DFT (r2SCAN) run on BaLa2Rh [R-3m] finished: product of resistivity and electron mean free path along the least favourable axis = 49.3 ×10⁻¹⁶ Ω m²
r2SCAN+rVV10 run on La6As2Se3S [C2/m] finished: reflectivity for light of wavelength 450 nm = 24 %, reflectivity for light of wavelength 550 nm = 18 %, reflectivity for light of wavelength 633 nm = 9 %, reflectivity for light of wavelength 650 nm = 8 %